Calculated properties

compound	space group	case	theory	result
Ba$_3$Si$_6$O$_9$N$_4$	P3	evaluated at temperature T = 300 K	r2SCAN meta-GGA	lattice thermal conductivity 3.3 W/m·K; κ$_{lat}$ without phonon-isotope scattering 3.4 W/m·K; κ$_{ph}$ with boundary scattering for 100 nm grains 2.3 W/m·K; lattice thermal diffusivity α$_L$ 1.7 mm²/s; constant-volume heat capacity 1.91 MJ/(m³ K); anharmonic phonon linewidth as a percentage of phonon frequency (weighted by heat capacity) 1.6
ZrTiSe4	P2/m	holes	HSE06 with spin–orbit coupling	maximum S²σ/τ at 300 K 6.3 ×10¹⁰ W/(m K² s); maximum S²σ/τ at 600 K 19 ×10¹⁰ W/(m K² s); maximum S²σ/τ at 900 K 34 ×10¹⁰ W/(m K² s)
MgSO3	Pnma	-	r2SCAN meta-GGA	EFG tensor eigenvalue V$_{zz}$ for Mg -1.40 ×10²¹ V/m²; asymmetry parameter of the electric field gradient at Mg 0.76; magnitude of e²qQ/h at the Mg site 6.75 MHz; highest pure quadrupole resonance frequency of magnesium 1.86 MHz; EFG tensor eigenvalue V$_{zz}$ for S -19.1 ×10²¹ V/m²; asymmetry parameter of the electric field gradient at S 0.14
BaBiBO4	C2/m	neutral Bi vacancy, 42-atom cell	DFT (PBEsol)	total spin magnetic moment of the cell 1 μ_B; maximum site-projected spin moment 0.271 μ_B
CoNi2Ir3	C2/m	-	r2SCAN meta-GGA	net magnetization 0.73 T; spin polarisation at the Fermi level -12 %
BiCrSbO$_6$	P4$_2$nm	evaluated at temperature T = 300 K	r2SCAN+U	phonon frequency below which 50% of the heat is carried 58 cm^-1; phonon frequency below which 90% of the heat is carried 170 cm^-1
Ca$_{11}$AlP$_9$	Iba2	-	r2SCAN with spin–orbit coupling	hole-band spin splitting 0.00 meV; spin-orbit-induced spin splitting in the conduction band 1 meV
Zr$_3$S$_4$Te$_2$	P$\bar{3}$m1	biaxially strained by +1% in the (0001) plane, cell otherwise fixed	r2SCAN+rVV10	electronic DOS in a window of about ±0.2 eV centered on the Fermi energy 0.182 states/eV per atom; strain energy 2.149 meV/atom; mean in-plane stress σ$_∥$ (positive = tensile) 1.274 GPa
rock-salt YN	-	C dopant on a N site (C$_{N}$)	r2SCAN with HSE06 band edges	zero-phonon line for hole capture in charge state -1 0.75 eV; relaxation energy for hole capture in charge state -1 0.38 eV; average vibrational quantum for hole capture by a center of charge -1 43 meV; lower bound on the HR factor for hole capture at charge -1 8.9; classical hole capture barrier (q = -1) 0.09 eV; luminescence peak if a centre of charge -1 captures a hole radiatively 0.37 eV
Zr$_2$V$_3$Pt	P6$_3$/mmc	-	r2SCAN meta-GGA	worst-axis ρ$_{0λ}$ 24.6 ×10⁻¹⁶ Ω m²
film of Ru (0001) on Hf-terminated SrHfO$_3$ (010)	-	-	r2SCAN+rVV10 with HSE06 band edges	electron Schottky barrier 2.55 eV
LaPtZn$_2$Ga	Imm2	-	r2SCAN meta-GGA	lightness in the CIE L*a*b* color space 80; a* (CIELAB colour) 0.00; b* value 7; C* 7
rhombohedral BiK2RbI6	R3, no. 146	Sr-for-K substitution (site 1 of 2), substituted fraction x = 1/8	r2SCAN meta-GGA	substitution energy E$_{sub}$ -0.26 eV
MnPtF6	R-3	-	derived from the RPA on the spins' coupling (on r2SCAN+U's orbitals)	energy gain of the best antiparallel spin arrangement over parallel alignment in the random phase approximation -0.8 meV per magnetic atom
HfMo2O8	P-3m1	-	HSE06 hybrid DFT	ε$_∞$ 3.54; refractive index (RI) 1.88; optical birefringence 0.119; normal-incidence reflectance below the band gap 0.094; electronic polarizability α$_e$ 18.5 Å³ per formula unit
L12 TaCo$_3$	-	-	r2SCAN meta-GGA	lightness in the CIE L*a*b* color space 83; a* (CIELAB colour) -1; b* value 0.00; C* 1
monoclinic ZnAs$_2$	-	-	r2SCAN meta-GGA	stiffness coefficient c$_{46}$ 4.2 GPa
Ba$_2$GeO$_4$	Pnma	-	r2SCAN meta-GGA	c$_V$(298 K) 0.347 kJ/(kg K)
CoSn2 on diamond(110)	-	-	r2SCAN meta-GGA	energy per unit interface area 3.86 J/m^2
Ca$_2$MgBiSb	Cmc2$_1$	-	r2SCAN+rVV10 and r2SCAN	longitudinal e$_{max}$ 0.92 C/m2; max. longitudinal piezo coefficient d 30.2 pC/N; maximum shear piezoelectric coefficient d 37.8 pC/N; unsigned hydrostatic piezo coefficient d$_h$ 13.5 pC/N; maximum longitudinal piezoelectric voltage coefficient 118 mV m/N; maximum piezoelectric coupling k² for the thickness mode 8.6 %
TiVGaN	P$\bar{3}$m1	-	r2SCAN meta-GGA	lightness in the CIE L*a*b* color space 78; a* (CIELAB colour) 2; b* value 3; C* 4
shirokshinite (K$_{0.5}$Na$_{0.5}$MgSi$_2$O$_5$F)	-	evaluated at temperature T = 300 K	r2SCAN meta-GGA	lattice thermal conductivity 7.8 W/m·K; κ$_{lat}$ without phonon-isotope scattering 7.9 W/m·K; κ$_{ph}$ with boundary scattering for 100 nm grains 6.8 W/m·K; lattice thermal diffusivity α$_L$ 3.4 mm²/s; constant-volume heat capacity 2.31 MJ/(m³ K); anharmonic phonon linewidth as a percentage of phonon frequency (weighted by heat capacity) 1.7
LiNiU2S5	Cmc21	-	HSE06 hybrid DFT	calculated minimum direct energy gap 0.53 eV
C$_4$H$_7$InO$_5$	Cmcm	-	r2SCAN+rVV10	electron effective mass along the b axis 0.74 mₑ; electron mass parallel to the c-axis 0.80 mₑ; conduction-band effective mass along a 0.96 mₑ